DFT results

Q: What does PBEsol+DMFT give for a (10-10) slab of hexagonal Co1 Ge1 W1 in P-62m, no. 189 (film thickness 10.4 Å)?
A: The maximum long-time d-shell magnetic moment in the paramagnetic phase is 0.361 Bohr magnetons and the highest instantaneous on-site magnetic moment of the d electrons is 1.479 Bohr magnetons.

Task: estimate the r2SCAN+U result for triclinic Ag3 Mn1 O8 P2 in P-1, no. 2.
Answer: elastic constant C44 31.7 GPa, elastic constant C55 42.6 GPa, elastic constant C66 42.9 GPa, elastic constant C14 5.2 GPa, elastic constant C15 -6.2 GPa and elastic constant C16 8.7 GPa